When In0.25Ga0.75As0.875Sb0.125/In0.375Al0.625As on InP(110) is calculated with HSE06+SOC, the CBM of the second layer relative to the first layer is 0.577 eV, the VBM of the first layer relative to the second layer is 0.465 eV, the theoretical band gap Eg of the first layer is 0.517 eV and the theoretical band gap Eg of the second layer is 1.559 eV.
We ran HSE06+D3(BJ) on ZrWS4 in Cm and found that its formation energy from the elements is -1.20 eV atom⁻¹.
We ran r2SCAN+U and HSE06 on MgTi4O8 in P1 and found that its maximum longitudinal piezoelectric coefficient e33* is 1.22 C/m2, its largest longitudinal piezoelectric charge coefficient is 34.4 pC/N, its maximum shear piezoelectric charge constant is 56.8 pC/N, its magnitude of the piezoelectric charge constant under hydrostatic pressure is 1.6 pC/N, its maximum longitudinal piezoelectric voltage coefficient g33* is 156 mV m/N and its max. thickness-mode k² is 4.1 %.
We ran r2SCAN+rVV10 on CBi in C2/m and found that its cell volume per atom is 23.0 Å³ per atom.
When ilmenite-type CuVO3 in R-3 is calculated with r²SCAN, the formation energy from the elements is -1.93 eV atom⁻¹.
When a (010)-oriented surface of YZr3N4 in Cmmm (outermost layer Zr2N2, subsurface YZrN2) is calculated with r²SCAN, the E_vac − EF is 2.17 eV.
When Sc2Pd8Te in P4/mmm is calculated with r²SCAN, the average Bader volume of Sc is 9.9 Å3, the average Bader volume of Pd is 17.9 Å3 and the average Bader volume of Te is 20.9 Å3.
We ran r2SCAN+rVV10 on BaHfCl6 in C2/c and found that its valence-band separation Ev1 − Ev2 is 0.00 eV.
We ran r²SCAN on SrIr4Ga2Ge4 in I-42m and found that its C11 is 263 GPa, its C12 is 64.2 GPa, its C13 is 107 GPa, its C33 is 295 GPa, its C44 is 106 GPa and its C66 is 58.8 GPa.
We ran r²SCAN on Na2SnTeO6 in P21/c and found that its Na RMS displacement per axis at 0 K is 0.062 Å, its Sn RMS displacement per axis at 0 K is 0.029 Å, its Te RMS displacement per axis at 0 K is 0.026 Å and its O RMS displacement per axis at 0 K is 0.057 Å.
We ran HSE06+D3(BJ) on Zr3Se2Te4 in P-3m1 (-2.25% biaxial strain in the (0001) plane, other dimensions held) and found that its theoretical band gap is 0.00 eV.
We ran r²SCAN on Ga on InAlP2(001) and found that its interfacial energy is 0.43 J m-2.
We ran HSE06 on MgHfPtZn in F-43m (+1.5% biaxial strain parallel to (001), zero out-of-plane strain) and found that its D(E) averaged from about 0.2 eV below to about 0.2 eV above EF is 0.376 states/eV per atom, its average vF is 5.132 10⁵ m/s, its energy difference ΔE with respect to the unstrained lattice is 6.422 meV atom⁻¹ and its average in-plane normal stress (+ tensile, − compressive) is 3.829 GPa.
We ran HSE06 on B1 CaTe and found that its bulk modulus K is 39 GPa. In experiments on it, the bulk modulus is 42 GPa (rock-salt).
We ran r²SCAN on Sc6CoRh5 in Cmmm and found that its formation energy from the elements is -0.94 eV atom⁻¹.
When CdAl2O4 in Pnma is calculated with r2SCAN+D3(BJ) (remark: doubtful), the hole effective mass (harmonic mean over directions) is 3.174 m_e.